{"formula": "manganese(III) oxide", "sg": "Im3̄", "case": "transition: Curie", "xc": "PBE force theorem", "θCW (magnetic force theorem) [K]": -374, "observed": "Mn2O3 (γ, I41/amd): Curie-Weiss temperature -150 K (approximate)"}
{"formula": "Heusler Co₂FeGe", "case": "transition: Curie", "xc": "PBE force theorem", "θCW (magnetic force theorem) [K]": 986, "magnon bandwidth W (force theorem) [meV]": 578, "coefficient D of the long-wavelength magnon dispersion ħω ≈ Dq² from the force theorem [meV Å²]": 225}
{"formula": "Y₂Fe₆Co₉Al₂", "sg": "R3̄m", "case": "transition: Curie", "xc": "PBE force theorem", "θCW (magnetic force theorem) [K]": 1325, "magnon bandwidth W (force theorem) [meV]": 597, "coefficient D of the long-wavelength magnon dispersion ħω ≈ Dq² from the force theorem [meV Å²]": 505}
{"formula": "YFe2Rh3Sb3", "sg": "Imm2", "case": "transition: Curie", "xc": "PBE force theorem", "θCW (magnetic force theorem) [K]": 790, "magnon bandwidth W (force theorem) [meV]": 170, "coefficient D of the long-wavelength magnon dispersion ħω ≈ Dq² from the force theorem [meV Å²]": 437}
{"formula": "CoRhO4", "sg": "P2/m", "case": "transition: Curie", "xc": "PBE force theorem", "θCW (magnetic force theorem) [K]": 65}
{"formula": "LaMnSi", "sg": "P4/nmm", "case": "transition: Néel", "xc": "PBE force theorem", "θCW (magnetic force theorem) [K]": -388}
{"formula": "CsFeP", "sg": "P4/nmm", "case": "transition: Néel", "xc": "PBE force theorem", "θCW (magnetic force theorem) [K]": -996}
{"formula": "La₂Co₁₇", "sg": "R3̄m", "case": "transition: Curie", "xc": "PBE force theorem", "θCW (magnetic force theorem) [K]": 1500, "magnon bandwidth W (force theorem) [meV]": 675, "coefficient D of the long-wavelength magnon dispersion ħω ≈ Dq² from the force theorem [meV Å²]": 688}